When a BaMoO3 (100)/LiO (10-12) stack is calculated with r2SCAN+rVV10 with HSE06 band edges (remark: this method failed a lab check: a barrier's change between two metals on one substrate), the n-type Schottky barrier is 2.37 eV and the p-type Schottky barrier is 1.99 eV. When Ba4PuCl10 in I4/m is calculated with r2SCAN+rVV10, the total magnetic moment per atom is 0.40 μ_B/atom. We ran r2SCAN on Ca2Pt3AuGe4 in P-4m2 and found that its plasma frequency is 4.82 eV, its root-mean-square Fermi velocity is 6.70 ×10⁵ m/s, its figure of merit ρ0λ is 14.8 ×10⁻¹⁶ Ω m², its ħω_p,min is 2.53 eV, its maximum plasma energy ħω_p is 5.63 eV and its ρ0λ along the best axis is 10.9 ×10⁻¹⁶ Ω m². We ran r2SCAN+U+rVV10 on Fe2PdCl8 in C2/m and found that its average Bader volume per Fe atom is 11.3 Å^3, its average Bader volume per Pd atom is 17.4 Å^3 and its average Bader volume per Cl atom is 30.8 Å^3.